First-principles data

- vacancy-ordered double perovskite cesium hexachlorostannate: CHGNet 0.3.0 (machine-learned potential) conventional cell volume 1262 Å³, number of formula units Z 4
- Mn3Fe (P4/mmm): r2SCAN conventional cell volume 54.72 Å³, number of formula units Z 1, volume per atom 13.68 Å³
- InAlBi2 (P3m1): PET-OMAD-S (machine-learned potential) conventional cell volume 139.4 Å³, number of atoms in the cell 4, volume per atom 34.86 Å³
- LaIrRh (Imma): MACE-MPA-0 (machine-learned potential) conventional cell volume (Z = 4) 231.7 Å³, volume per atom 19.31 Å³
- LaHfRh2 (P4/mmm): PBEsol conventional cell volume 76.99 Å³, number of formula units Z 1, volume per atom 19.25 Å³
- body-centered cubic niobium: r2SCAN conventional cell volume 35.99 Å³, number of atoms in the cell 2
- CdAlSbSe (R3m): r2SCANh conventional cell volume (hexagonal axes) 345.8 Å³, number of atoms in the cell 12
- L12 TaRh3 (Pm-3m): LDA conventional cell volume (4 atoms) 55.95 Å³
- B19 TiNi (Pmma): SevenNet-l3i5 (machine-learned potential) (remark: doubtful: it relaxed to a cell whose proportions differ from the given one's by over 8%) conventional cell volume (Z = 2) 53.68 Å³
- rhombohedral antimony (R-3m): PET-OMat-S (machine-learned potential) conventional cell volume (hexagonal axes, 6 atoms) 192.2 Å³, volume per atom 32.04 Å³
- ZrAs2O6F2 (P-3m1): HSE06+D3 (remark: doubtful: it relaxed to a cell whose proportions differ from the given one's by over 8%) conventional cell volume (Z = 1) 170.4 Å³, volume per atom 15.49 Å³
- 1T-hafnium diselenide (P-3m1): PET-OMat-S+D3(BJ) (machine-learned potential) conventional cell volume 72.81 Å³, number of atoms in the cell 3, volume per atom 24.27 Å³
- ThRh3B (Pm-3m): r2SCAN conventional cell volume 76.85 Å³, number of atoms in the cell 5
- YMgPdSn (F-43m): r2SCAN conventional cell volume (16 atoms) 343.0 Å³, volume per atom 21.44 Å³
- HgZn2S3 (P63mc): HSE06 conventional cell volume (12 atoms) 262.6 Å³
- tungsten dinitride (WN2) (Fm-3m): TM conventional cell volume 119.1 Å³, number of atoms in the cell 12
- Mg4PtPdGe2 (P-6m2): PBEsol conventional cell volume 140.6 Å³, number of atoms in the cell 8, volume per atom 17.58 Å³
- Zr5SnSb3 (Cmcm): r2SCAN+rVV10 conventional cell volume 793.4 Å³, number of atoms in the cell 36
- Ni2SnSb (Pmmn): r2SCAN conventional cell volume 136.0 Å³, number of atoms in the cell 8
- SrYScTe4 (P2/m): r2SCAN+rVV10 conventional cell volume (Z = 1) 239.5 Å³, volume per atom 34.21 Å³
- In3Ga2P5 (I-4m2): PET-OMAD-S (machine-learned potential) conventional cell volume 464.3 Å³, number of formula units Z 2
- Hf2AuSb3 (P-4m2): r2SCAN conventional cell volume (6 atoms) 136.1 Å³
- VWN2 (Imm2): PBE conventional cell volume 76.00 Å³, number of atoms in the cell 8, volume per atom 9.500 Å³
- CuAlCOCl4 (P-1): r2SCAN+rVV10 conventional cell volume (Z = 2) 362.2 Å³